Computed values

Q: What does r²SCAN give for the 99Ru nuclear gamma resonance (NGR) spectrum of tetragonal Rh₂RuCo (space group P4/mmm, tetragonal)?
A: The Ru isomer shift relative to Ru metal is -0.03 mm/s, the Mössbauer quadrupole coupling of ruthenium is -0.15 mm/s, the V_zz(Ru) is -1.92 ×10²¹ V/m² and the asymmetry parameter of the electric field gradient at Ru is 0.00.

Task: estimate the r²SCAN result for the 99Ru nuclear gamma resonance (NGR) spectrum of orthorhombic Ru₂NbY₂ (space group Immm, orthorhombic).
Answer: Ru isomer shift relative to Ru metal 0.23 mm/s, Mössbauer quadrupole coupling of ruthenium 0.62 mm/s, V_zz(Ru) 7.98 ×10²¹ V/m² and asymmetry parameter of the electric field gradient at Ru 0.35

Task: estimate the r²SCAN result for the 99Ru nuclear gamma resonance (NGR) spectrum of trigonal RuMnTlO₆ (space group P312, trigonal).
Answer: Ru isomer shift relative to Ru metal 0.08 mm/s, Mössbauer quadrupole coupling of ruthenium 0.15 mm/s, V_zz(Ru) 1.90 ×10²¹ V/m² and asymmetry parameter of the electric field gradient at Ru 0.90

Task: estimate the r²SCAN result for the 99Ru Mössbauer spectrum of Ca4MgRu (space group C2/c).
Answer: Ru isomer shift relative to Ru metal -0.02 mm/s, Mössbauer quadrupole coupling of ruthenium -0.48 mm/s, V_zz(Ru) -6.20 ×10²¹ V/m² and asymmetry parameter of the electric field gradient at Ru 0.44

Task: estimate the r²SCAN result for the 99Ru nuclear gamma resonance (NGR) spectrum of tetragonal Ru₄TaTi₃ (space group I4/mmm, tetragonal).
Answer: Ru isomer shift relative to Ru metal 0.01 mm/s, Mössbauer quadrupole coupling of ruthenium -0.01 mm/s, V_zz(Ru) -0.118 ×10²¹ V/m² and asymmetry parameter of the electric field gradient at Ru 0.01

Q: What does r²SCAN give for the 99Ru nuclear gamma resonance (NGR) spectrum of monoclinic RuAg₂SrF₈ (space group P2/m, monoclinic)?
A: The Ru isomer shift relative to Ru metal is -0.38 mm/s, the Mössbauer quadrupole coupling of ruthenium is 1.34 mm/s, the V_zz(Ru) is 17.2 ×10²¹ V/m² and the asymmetry parameter of the electric field gradient at Ru is 0.32.

Q: What does r²SCAN give for the 99Ru nuclear gamma resonance (NGR) spectrum of cubic InRuCoTa (space group F4̄3m, cubic)?
A: The Ru isomer shift relative to Ru metal is -0.22 mm/s, the Mössbauer quadrupole coupling of ruthenium is -0.04 mm/s, the V_zz(Ru) is -0.53 ×10²¹ V/m² and the asymmetry parameter of the electric field gradient at Ru is 0.00.

Q: What does r²SCAN give for the 99Ru nuclear gamma resonance (NGR) spectrum of tetragonal RuCoBaAs₂ (space group I4̄m2, tetragonal)?
A: The Ru isomer shift relative to Ru metal is -0.41 mm/s, the Mössbauer quadrupole coupling of ruthenium is 0.11 mm/s, the V_zz(Ru) is 1.37 ×10²¹ V/m² and the asymmetry parameter of the electric field gradient at Ru is 0.00.